Simulation summary

| Compound | Space group | Case | Theory | Remark | Result |
|---|---|---|---|---|---|
| WO2F2 | Cmcm | - | r²SCAN+rVV10 and r²SCAN | - | average longitudinal optical (LO) phonon energy 80 meV |
| Bi₃Y₄P | Cmmm, no. 65 | - | r²SCAN+rVV10 | - | σ_abs/V for a small spherical nanoparticle in water at λ = 400–700 nm 11 μm²/μm³; σ_abs/V for a small spherical nanoparticle in water at λ = 700–1350 nm 5.1 μm²/μm³ |
| AlRh₃Sc₂ | Cmmm, no. 65 | - | r²SCAN | - | Sc 3d contribution to N(E_F) in states per eV per Sc atom 0.14; Rh 4d contribution to N(E_F) in states per eV per Rh atom 0.11; Al 3p contribution to N(E_F) in states per eV per Al atom 0.15 |
| CrBiO₄F(2 0 1̄) | C2/m, no. 12 | top layer O, then Bi | r²SCAN | - | calculated surface band gap 2.46 eV |
| Sn₀.₅₇Ga₀.₃₄Ge₀.₀₉O₁.₈₃ glass | - | - | r²SCAN | a learned potential made the glass | static k value 14.084 |
| Au₄NiSc₅ | P4/mmm, no. 123 | - | r²SCAN | - | electronic density of states at the Fermi level N(E_F) 0.60 per eV per atom |
| FeNiNaF₆ | P3̄1c, no. 163 | - | HSE | - | maximum absolute local magnetic moment on Fe (atomic-sphere integration) 4.13 Bohr magnetons; maximum absolute local magnetic moment on Ni (atomic-sphere integration) 1.76 Bohr magnetons; maximum absolute local magnetic moment on F (atomic-sphere integration) 0.12 Bohr magnetons |
| Ge2Si2C | Imm2 | - | GFN1-xTB (tight binding) | - | density of states within about 0.4 eV of the Fermi energy 0.131 states/eV per atom |